Computed values

Task: estimate the PBEsol+DMFT result for hexagonal TiWAl (P6<sub>3</sub>/mmc).
Answer: γ 3.684 mJ/(mol K²)

Q: What does PBEsol+DMFT give for IrCo3Ni (Imm2) (+1% biaxial strain in the (010) plane)?
A: The γ is 55.55 mJ/(mol K²).

Q: What does r2SCAN+rVV10 give for monoclinic Y<sub>6</sub>Ge<sub>2</sub>Te<sub>3</sub>S (C2/m)?
A: The distance to the convex hull is 15 meV atom⁻¹, the cohesion energy is 5.35 eV/atom, the electronic density of states at the Fermi level N(E<sub>F</sub>) is 0.32 per eV per atom, the unrenormalized Sommerfeld coefficient γ<sub>0</sub> is 9.1 mJ/(mol K²), the density ρ is 5.72 g/cm3 and the formation energy E<sub>f</sub> calculated with spin–orbit coupling (SOC) is -1.620 eV/atom.

Task: estimate the r2SCAN result for Ti3WB4 (Pm).
Answer: distance to the convex hull 0.0 meV atom⁻¹, cohesion energy 6.72 eV/atom, electronic density of states at the Fermi level N(E<sub>F</sub>) 0.38 per eV per atom, unrenormalized Sommerfeld coefficient γ<sub>0</sub> 7.20 mJ/(mol K²), density ρ 7.40 g/cm3 and formation energy E<sub>f</sub> calculated with spin–orbit coupling (SOC) -0.868 eV/atom

Task: estimate the PBEsol+DMFT result for hexagonal Ti<sub>3</sub>Pd<sub>2</sub>PtIn<sub>3</sub> (P-62m).
Answer: γ 33.660 mJ/(mol K²)

Q: What does r2SCAN+rVV10 give for Rb3Y2PaS6 (C2/m)?
A: The distance to the convex hull is 35 meV atom⁻¹, the cohesion energy is 5.05 eV/atom, the electronic density of states at the Fermi level N(E<sub>F</sub>) is 0.50 per eV per atom, the unrenormalized Sommerfeld coefficient γ<sub>0</sub> is 14.0 mJ/(mol K²), the density ρ is 4.38 g/cm3 and the formation energy E<sub>f</sub> calculated with spin–orbit coupling (SOC) is -2.006 eV/atom.

Task: estimate the r2SCAN+rVV10 result for rhombohedral GdHCl (R-3m).
Answer: distance to the convex hull 0.0 meV atom⁻¹, cohesion energy 4.30 eV/atom, electronic density of states at the Fermi level N(E<sub>F</sub>) 0.13 per eV per atom, unrenormalized Sommerfeld coefficient γ<sub>0</sub> 0.90 mJ/(mol K²) and density ρ 5.63 g/cm3

Q: What does r2SCAN+rVV10 give for orthorhombic Tl<sub>4</sub>PbI<sub>6</sub> (Pbam)?
A: The S<sub>vib</sub> at 50 K is 211 J/(mol K), the S<sub>vib</sub> at 100 K is 380 J/(mol K), the S<sub>vib</sub> at 200 K is 564 J/(mol K), the S<sub>vib</sub> at 298 K is 672 J/(mol K), the S<sub>vib</sub> at 600 K is 864 J/(mol K) and the S<sub>vib</sub> at 1000 K is 1004 J/(mol K).

Q: What does r2SCAN give for orthorhombic PdPtCuAl (Pmmm)?
A: The distance to the convex hull is 7 meV atom⁻¹, the cohesion energy is 5.01 eV/atom, the electronic density of states at the Fermi level N(E<sub>F</sub>) is 0.16 per eV per atom, the unrenormalized Sommerfeld coefficient γ<sub>0</sub> is 1.52 mJ/(mol K²), the density ρ is 11.92 g/cm3 and the formation energy E<sub>f</sub> calculated with spin–orbit coupling (SOC) is -0.677 eV/atom.

Q: What does r2SCAN give for orthorhombic SrCu<sub>2</sub>OSe (Cmcm)?
A: The distance to the convex hull is 92 meV atom⁻¹, the cohesion energy is 4.23 eV/atom, the electronic density of states at the Fermi level N(E<sub>F</sub>) is 0.004 per eV per atom, the unrenormalized Sommerfeld coefficient γ<sub>0</sub> is 0.05 mJ/(mol K²) and the density ρ is 6.42 g/cm3.

Q: What does r2SCAN+U give for CeMnAs2O8 (I-4m2, no. 119)?
A: The S<sub>vib</sub> at 50 K is 19 J/(mol K), the S<sub>vib</sub> at 100 K is 71 J/(mol K), the S<sub>vib</sub> at 200 K is 174 J/(mol K), the S<sub>vib</sub> at 298 K is 257 J/(mol K), the S<sub>vib</sub> at 600 K is 433 J/(mol K) and the S<sub>vib</sub> at 1000 K is 577 J/(mol K).

Task: estimate the r2SCAN result for orthorhombic Pt<sub>13</sub>Zn<sub>3</sub> (Amm2).
Answer: distance to the convex hull 31 meV atom⁻¹, cohesion energy 5.15 eV/atom, electronic density of states at the Fermi level N(E<sub>F</sub>) 0.93 per eV per atom, unrenormalized Sommerfeld coefficient γ<sub>0</sub> 35.0 mJ/(mol K²), density ρ 18.97 g/cm3 and formation energy E<sub>f</sub> calculated with spin–orbit coupling (SOC) -0.242 eV/atom

Task: estimate the r2SCAN result for orthorhombic BaCu<sub>2</sub>As<sub>4</sub> (Fddd).
Answer: distance to the convex hull 0.0 meV atom⁻¹, cohesion energy 3.51 eV/atom, electronic density of states at the Fermi level N(E<sub>F</sub>) 0.24 per eV per atom, unrenormalized Sommerfeld coefficient γ<sub>0</sub> 3.92 mJ/(mol K²) and density ρ 6.01 g/cm3

Q: What does r2SCAN give for monoclinic TiPd<sub>4</sub>Pt (C2/m)?
A: The distance to the convex hull is 66 meV atom⁻¹, the cohesion energy is 4.94 eV/atom, the electronic density of states at the Fermi level N(E<sub>F</sub>) is 0.61 per eV per atom, the unrenormalized Sommerfeld coefficient γ<sub>0</sub> is 8.64 mJ/(mol K²), the density ρ is 12.42 g/cm3 and the formation energy E<sub>f</sub> calculated with spin–orbit coupling (SOC) is -0.478 eV/atom.

Q: What does r2SCAN give for tetragonal LaAgIn<sub>2</sub> (I4/mmm)?
A: The distance to the convex hull is 38 meV atom⁻¹, the cohesion energy is 3.38 eV/atom, the electronic density of states at the Fermi level N(E<sub>F</sub>) is 0.44 per eV per atom, the unrenormalized Sommerfeld coefficient γ<sub>0</sub> is 4.16 mJ/(mol K²) and the density ρ is 7.75 g/cm3.

Task: estimate the r2SCAN result for amorphous Co<sub>74</sub>B<sub>26</sub> (at.%) (remark: a learned potential made the glass).
Answer: S<sub>vib</sub>(300 K) 2.86 k_B per atom and zero-point vibrational energy 52.6 meV atom⁻¹

Q: What does r2SCAN give for tetragonal La<sub>2</sub>CoGaC (P4/mmm)?
A: The distance to the convex hull is 66 meV atom⁻¹, the cohesion energy is 4.96 eV/atom, the electronic density of states at the Fermi level N(E<sub>F</sub>) is 0.45 per eV per atom, the unrenormalized Sommerfeld coefficient γ<sub>0</sub> is 5.25 mJ/(mol K²) and the density ρ is 6.48 g/cm3.

Q: What does r2SCAN give for monoclinic Sr<sub>8</sub>ZnGa<sub>2</sub> (C2/m)?
A: The distance to the convex hull is 28 meV atom⁻¹, the cohesion energy is 2.15 eV/atom, the electronic density of states at the Fermi level N(E<sub>F</sub>) is 0.50 per eV per atom, the unrenormalized Sommerfeld coefficient γ<sub>0</sub> is 13.1 mJ/(mol K²) and the density ρ is 3.51 g/cm3.

Task: estimate the r2SCAN result for orthorhombic V<sub>12</sub>MnGe<sub>3</sub> (Pmmm).
Answer: distance to the convex hull 10 meV atom⁻¹, cohesion energy 4.74 eV/atom, electronic density of states at the Fermi level N(E<sub>F</sub>) 0.82 per eV per atom, unrenormalized Sommerfeld coefficient γ<sub>0</sub> 31.0 mJ/(mol K²) and density ρ 6.98 g/cm3

Q: What does r2SCAN+rVV10 give for monoclinic RhPtBi<sub>6</sub> (C2/m)?
A: The distance to the convex hull is 31 meV atom⁻¹, the cohesion energy is 3.56 eV/atom, the electronic density of states at the Fermi level N(E<sub>F</sub>) is 0.55 per eV per atom, the unrenormalized Sommerfeld coefficient γ<sub>0</sub> is 10.40 mJ/(mol K²), the density ρ is 11.12 g/cm3 and the formation energy E<sub>f</sub> calculated with spin–orbit coupling (SOC) is -0.092 eV/atom.

Task: estimate the PET-OMAD-S (machine-learned potential) result for trigonal ordered MgS<sub>0.5</sub>Te<sub>0.5</sub> (P3m1).
Answer: absolute entropy at 298.15 K 67.60 J/(mol K)

Task: estimate the PBEsol+DMFT result for monoclinic TiWO<sub>4</sub> (C2/m).
Answer: γ 6.468 mJ/(mol K²)

Task: estimate the PET-MAD, harmonic, on a structure that the potential relaxed and DFT didn't result for monoclinic Ca<sub>2</sub>Pd<sub>2</sub>O<sub>5</sub> (Pm).
Answer: edge ratio ν<sub>high</sub>/ν<sub>low</sub> of the lowest-lying vibrational band gap predicted by an ML potential (1 for a gapless spectrum) 1, ZPE (MLIP) 63.6 meV atom⁻¹ and vibrational entropy at 298 K from a machine-learning potential 168.3 J/(mol K)

Q: What does r2SCAN+rVV10 give for monoclinic Y<sub>3</sub>SnSe<sub>2</sub> (C2/c)?
A: The distance to the convex hull is 0.0 meV atom⁻¹, the cohesion energy is 5.36 eV/atom, the electronic density of states at the Fermi level N(E<sub>F</sub>) is 0.27 per eV per atom, the unrenormalized Sommerfeld coefficient γ<sub>0</sub> is 3.84 mJ/(mol K²), the density ρ is 5.81 g/cm3 and the formation energy E<sub>f</sub> calculated with spin–orbit coupling (SOC) is -1.710 eV/atom.

Task: estimate the r2SCAN result for orthorhombic Pd<sub>2</sub>RhSe<sub>2</sub> (Ibam).
Answer: distance to the convex hull 31 meV atom⁻¹, cohesion energy 4.05 eV/atom, electronic density of states at the Fermi level N(E<sub>F</sub>) 0.40 per eV per atom, unrenormalized Sommerfeld coefficient γ<sub>0</sub> 4.70 mJ/(mol K²) and density ρ 9.22 g/cm3

Q: What does r2SCAN give for tetragonal VW<sub>5</sub>Cr<sub>4</sub> (P4/mmm)?
A: The distance to the convex hull is 136 meV atom⁻¹, the cohesion energy is 5.75 eV/atom, the electronic density of states at the Fermi level N(E<sub>F</sub>) is 0.53 per eV per atom, the unrenormalized Sommerfeld coefficient γ<sub>0</sub> is 12.4 mJ/(mol K²), the density ρ is 14.17 g/cm3 and the formation energy E<sub>f</sub> calculated with spin–orbit coupling (SOC) is 0.101 eV/atom.

Q: What does PBEsol+DMFT give for trigonal WTaNb<sub>2</sub>C<sub>2</sub> (P3m1)?
A: The γ is 5.862 mJ/(mol K²).

Task: estimate the r2SCAN+rVV10 result for monoclinic Ag<sub>3</sub>ReBr<sub>2</sub>Cl<sub>6</sub> (C2/m).
Answer: distance to the convex hull 0.0 meV atom⁻¹, cohesion energy 3.06 eV/atom, electronic density of states at the Fermi level N(E<sub>F</sub>) 0.32 per eV per atom, unrenormalized Sommerfeld coefficient γ<sub>0</sub> 9.0 mJ/(mol K²), density ρ 5.06 g/cm3 and formation energy E<sub>f</sub> calculated with spin–orbit coupling (SOC) -0.692 eV/atom

Q: What does r2SCAN give for orthorhombic Y<sub>3</sub>Co<sub>6</sub>Sn<sub>5</sub> (Immm)?
A: The distance to the convex hull is 62 meV atom⁻¹, the cohesion energy is 4.41 eV/atom, the electronic density of states at the Fermi level N(E<sub>F</sub>) is 0.64 per eV per atom, the unrenormalized Sommerfeld coefficient γ<sub>0</sub> is 21.0 mJ/(mol K²), the density ρ is 7.73 g/cm3 and the formation energy E<sub>f</sub> calculated with spin–orbit coupling (SOC) is -0.334 eV/atom.

Q: What does r2SCAN+rVV10 give for monoclinic Ba<sub>2</sub>SrYSe<sub>4</sub> (P2/m)?
A: The distance to the convex hull is 26 meV atom⁻¹, the cohesion energy is 4.97 eV/atom, the electronic density of states at the Fermi level N(E<sub>F</sub>) is 0.26 per eV per atom, the unrenormalized Sommerfeld coefficient γ<sub>0</sub> is 4.88 mJ/(mol K²) and the density ρ is 5.19 g/cm3.

Task: estimate the PET-OMAD-S (machine-learned potential) result for tetragonal CaMgSb (I4/mmm).
Answer: minimum optical phonon frequency ω<sub>min</sub> at the Γ point (imaginary modes negative) 75.86 1/cm, mean linear expansion coefficient α at 300 K 18.71 ppm/°C, Grüneisen coefficient at a temperature of 300 K 1.622, C<sub>p</sub> at 300 K 73.29 J/(mol K) and absolute entropy at 298.15 K 107.46 J/(mol K)

Task: estimate the r2SCAN+U result for Sr6MnIn(BO3)6 (P-1).
Answer: S<sub>vib</sub> at 50 K 38 J/(mol K), S<sub>vib</sub> at 100 K 154 J/(mol K), S<sub>vib</sub> at 200 K 394 J/(mol K), S<sub>vib</sub> at 298 K 589 J/(mol K), S<sub>vib</sub> at 600 K 1024 J/(mol K) and S<sub>vib</sub> at 1000 K 1395 J/(mol K)